Computed values

Calculations on Sr2Pt3CuSi4 [P-4m2] with DFT-r2SCAN yield a heat of formation of -0.8 eV per atom.

With DFT-PBEsol, we obtain for BaCd3O4 [Cmmm] a heat of formation of -1.3 eV per atom.

With SevenNet-0 (machine-learned potential), we obtain for CaUSi4 [C2/c] a heat of formation of -0.3 eV per atom.

Calculations on LaAu7Zn5 [Imm2] with DFT-r2SCAN yield a heat of formation of -0.4 eV per atom.